ordered Mg$_{0.5}$Cd$_{0.5}$Te [P3m1] | DFT (PBE) | conventional cell volume 140.7 Å³ | number of atoms in the cell 4 | volume per atom 35.18 Å³
GaBAl$_{6}$P$_{8}$ [P1] | DFT (r2SCAN) | conventional cell volume (Z = 1) 307.6 Å³
NiTa$_{2}$O$_{6}$ [P4$_{2}$/mnm] | LAK | conventional cell volume (18 atoms) 207.7 Å³
Sr$_{8}$P$_{5}$H [I-4] | r²SCAN+rVV10 | conventional cell volume 777.0 Å³ | number of formula units Z 2
Li$_{4}$(BH$_{4}$)(NH$_{2}$)$_{3}$ [I2$_{1}$3] | hybrid DFT (HSE06) | conventional cell volume (144 atoms) 1175 Å³ | volume per atom 8.160 Å³
Y$_{2}$MgGeO$_{6}$ [P2$_{1}$/c] | DFT (r2SCAN) | conventional cell volume 218.8 Å³ | number of atoms in the cell 20
CuPt-ordered InGaP$_{2}$ [R3m] | MACE-MPA-0 (machine-learned potential) | conventional cell volume (hexagonal axes) 286.6 Å³ | number of formula units Z 3
Tl$_{2}$HSBr [P4mm] | PET-OMat-S (machine-learned potential) | conventional cell volume (5 atoms) 141.9 Å³
B3 AgBr | DFT (PBE) | conventional cell volume (Z = 4) 251.2 Å³ | volume per atom 31.40 Å³
ScHfN [P-6m2] | OFR2 | conventional cell volume 91.09 Å³ | number of formula units Z 2 | volume per atom 15.18 Å³
Sc$_{5}$Bi [Cmmm] | DFT (r2SCAN) | conventional cell volume 291.0 Å³ | number of atoms in the cell 12 | volume per atom 24.25 Å³
LaAuIn$_{5}$ [P4/mmm] | DFT (LDA) | conventional cell volume (7 atoms) 167.3 Å³